DFT results

Formula  Symmetry  Theory  Result
LiAlSe2  I-42d  DFT (r2SCAN)  conventional cell volume 371.0 Å³; number of formula units Z 4
tetradymite-type Bi2Se2Te  -  HSE06+D3(BJ)  unit cell volume (hexagonal axes, Z = 3) 433.4 Å³
YRuIr  Imma  hybrid DFT (HSE06)  cell volume 210.3 Å³; number of atoms in the cell 12; volume per atom 17.53 Å³
Hf2Sn2S3Te3Se2  Pm  PBE+D3(BJ)  unit cell volume 319.6 Å³; number of atoms in the cell 12
RhIr3Si2  P21/m  DFT (r2SCAN)  unit-cell volume (Z = 2) 160.4 Å³; volume per atom 13.37 Å³
ilmenite lithium niobate  -  hybrid DFT (HSE06)  volume of the unit cell (hexagonal axes, 30 atoms) 333.5 Å³; volume per atom 11.12 Å³
LaRhAs  P-6m2  DFT (r2SCAN)  volume of the conventional unit cell (Z = 3) 198.3 Å³
Be11CrSe12  Fdd2  r2SCANh  unit cell volume (Z = 8) 3750 Å³
BaZnC2O6  R-3m  DFT (PBEsol)  cell volume V (hexagonal axes, Z = 3) 363.6 Å³
GeF3  P2_1  PBE0  unit-cell volume (Z = 4) 259.5 Å³
K2NaScF6  P4/mmm  DFT (PBE)  cell volume 160.9 Å³; number of formula units Z 1
BiAlS3  P3m1  PBE+D3(BJ)  unit-cell volume (Z = 1) 118.2 Å³; volume per atom 23.65 Å³